crystal & symmetry & system & functional & remark & result & measured \\
\hline
Rb2BiMoO8P & Ibca & - & r2SCAN shifted to the HSE06 gap+SOC & - & long-wavelength index of refraction 1.84; electronic contribution to the dielectric constant 3.37; refractive index n (λ = 589 nm) 1.88; birefringence in the long-wavelength limit 0.030; birefringence Δn at 589 nm 0.031; Vd 27 & - \\
Ni3Rb8O8 & C2/m & - & r2SCAN+U & - & average Rb Bader charge 0.83 e; average Ni Bader charge 0.99 e; average O Bader charge -1.20 e & - \\
Ti7Fe17Si8 & Fm-3m & (110) surface & DFT-r2SCAN & - & γ_surf 2.6 J m-2 & - \\
SrSiTeO6 & P-31c & - & DFT-r2SCAN & - & me* 0.59 m0 & - \\
Ir3MoHf4 & I4/mmm & - & PBEsol+DMFT & - & highest long-lived on-site d-electron moment in the paramagnetic (PM) phase 0.000 μB; largest instantaneous d-electron local moment 1.624 μB; quasiparticle mass renormalization 1.009 & - \\
NbFe4Cu & F-43m & - & DFT-r2SCAN & - & bulk modulus 116 GPa & - \\
C21H12 & R3c & - & r2SCAN+rVV10 & - & me* 4.00 m0 & - \\
Pt3Pd3Mo & P6_3/m & - & DFT-r2SCAN & - & ΔEf -0.2 eV per atom & - \\
Rb3La2HoTe6 & C2/m & - & r2SCAN+rVV10 & - & hole effective mass along the a axis 0.52 m0; hole effective mass along the b axis 0.52 m0; effective mass of holes along c* 2.7 m0 & - \\
delafossite RhAgO2 & R-3m & - & DFT-r2SCAN & - & cell volume per atom 13 Å^3/atom & - \\
Ba3GeO & I4/mcm & - & DFT-HSE06 & - & electronic contribution to the dielectric constant 16.1; real part of the refractive index 4.02; birefringence 0.517; below-gap reflectance 0.362; electronic dipole polarizability 30.3 Å³ per formula unit & - \\
IrY4TeSe2 & P2/m & - & r2SCAN+rVV10 & - & modulus of rigidity 37.8 GPa; E 95.8 GPa; Poisson ratio (ν) 0.27; ρ_calc 6.76 g/cm3; bulk modulus 68.8 GPa; universal anisotropic index 0.73 & - \\
(01-11)-oriented SnInSb surface & P3m1 & - & RPBE & relaxed again to a volume 12% larger than its try's & E_ads of CO (RPBE) -0.02 eV; E_ads of COOH (RPBE) 0.07 eV; E_ads(CO) − E_ads(COOH) (RPBE) -0.09 eV & - \\
Ni8CuB2 & C2/m & - & DFT-r2SCAN & - & free-carrier plasma frequency 3.27 eV; Fermi velocity vF (rms) 2.02 ×10⁵ m/s; product of electrical resistivity ρ and carrier mean free path λ 11.2 ×10⁻¹⁶ Ω m²; minimum plasma energy ħω_p 2.94 eV; maximum plasma frequency 3.48 eV; figure of merit ρλ along the optimal transport axis 10.3 ×10⁻¹⁶ Ω m² & - \\
Ir9CrNb2 & P4/mmm & Mössbauer signal from 193Ir nuclei & DFT-r2SCAN & - & mean IS (vs. metallic Ir) 0.59 mm/s & - \\
BaRuIn3 & Pm-3m & - & DFT-r2SCAN & - & free-carrier plasma frequency 2.54 eV; Fermi velocity vF (rms) 3.42 ×10⁵ m/s; product of electrical resistivity ρ and carrier mean free path λ 29.3 ×10⁻¹⁶ Ω m²; transport spin polarization Pt 16 % & - \\
In4Mg6Ca & P-6m2 & - & DFT-r2SCAN & - & Ca 3d PDOS at EF (states/eV/Ca atom) 0.25; In 5s PDOS at EF (states/eV/In atom) 0.054; In 5p PDOS at EF (states/eV/In atom) 0.58 & - \\
MnTiV2O6 & P1 & - & r2SCAN+U & - & hole effective mass mh* at 25° from the b* axis 3.7 m0; hole effective mass at 8 degrees from the crystallographic c direction 7.7 m0; effective hole mass 15° away from the [11−1] direction 16 m0 & - \\
BeSnP2 & I-42d & - & DFT-r2SCAN & - & slope of the CB edge energy vs. temperature at T = 300 K in a fixed cell -0.17 meV/K; zero-point shift ΔE_CBM excluding lattice expansion -44 meV; conduction band edge shift at 300 K (fixed lattice) -75 meV & - \\
Mo6W3V2Nb & Cmmm & - & PET-OMAD-S (machine-learned potential) & - & bulk elastic modulus 243 GPa & - \\
LaIrGa & Pnma & - & DFT-r2SCAN & - & absorptive part ε2 of the interband dielectric function averaged from 800 to 2500 nm 38 & - \\
tetragonal zircon VBiO4 & - & - & PET-MAD, Reuss's bound at 300 K, on a structure that the potential relaxed and DFT didn't & - & bulk elastic modulus 107 GPa & VBiO4 (C2/c): bulk modulus = 150 GPa \\
ordered ZrIn0.5Ga0.5 & P4/mmm & - & PET-OMat-S (machine-learned potential) & without LO-TO splitting & maximum zone-center phonon frequency (no LO-TO splitting) 211 cm⁻¹ & - \\
BiAg4Sr2Sb3 & C222 & Si at the Sb position (Si_Sb) (4-fold site), site fraction 1/9 & DFT-HSE06 & doubtful: it includes the strain energy of another functional's geometry & substitutional energy 1.1 eV & - \\